Within r²SCAN+D3, amorphous Ge16Ga10Te74 (remark: a learned potential made the glass) is found to have an energy of formation (E_form) of -0.015 eV/atom.
tetragonal PtAu4Zn5 intermetallic (space group P4/mmm, #123) was studied in r²SCAN, where its optical reflectivity R at 450 nm equals 57 %, its optical reflectivity R at 550 nm equals 67 %, its optical reflectivity R at 633 nm equals 82 % and its optical reflectivity R at 650 nm equals 84 %.
tetragonal Rb2NpBr2Cl4 (space group I4/mmm, #139) was studied in r²SCAN+rVV10 shifted to the HSE06 gap, where its n(E ⊥ c) at 589 nm equals 1.76 and its refractive index for 589 nm light polarised parallel to the c-axis equals 1.79.
Y4AuTe2Se (space group P2/m) was studied in r²SCAN+rVV10, where its ⟨V_Bader⟩(Y) equals 16.5 Å3, its ⟨V_Bader⟩(Au) equals 37.6 Å3, its ⟨V_Bader⟩(Te) equals 40.1 Å3 and its ⟨V_Bader⟩(Se) equals 32.8 Å3.
1T-zirconium diselenide was studied in HSE06 with spin–orbit coupling, where its undoped thermopower at 600 K with ∇T along a equals -191 μV K⁻¹, its undoped thermopower at 900 K with ∇T along a equals -140 μV K⁻¹, its undoped c-axis Seebeck coefficient at 600 K equals 558 μV K⁻¹ and its undoped c-axis Seebeck coefficient at 900 K equals 429 μV K⁻¹.
Within optB88-vdW, rhombohedral tungsten disulfide (-1.6% uniaxial strain along [1-100]) is found to have a calculated smallest direct gap of 1.930 eV. Experimentally, unstrained WS2 (3R, R3m) has a smallest direct gap of 2.06 eV (77 K, A exciton transition energy, exciton binding not added).
tetragonal CoAu3Zn4 intermetallic (space group P4/mmm, #123) was studied in r²SCAN (remark: metallic, and in good metals electrons carry most of the heat), where its B/G ratio equals 4.01, its longitudinal sound velocity equals 3.75 km/s, its shear sound velocity equals 1.62 km/s, its Debye sound velocity v_D equals 1.83 km/s, its Debye temperature (Θ_D) equals 222 K and its glass limit of κ_lat equals 0.65 W/m-K.
orthorhombic C11H18N8O3 (space group Pmn2_1, #31) was studied in r²SCAN+rVV10 shifted to the HSE06 gap, where its a-axis refractive index at 589 nm equals 1.76, its refractive index along the b axis at 589 nm equals 1.58 and its refractive index for 589 nm light polarised parallel to the c-axis equals 1.69.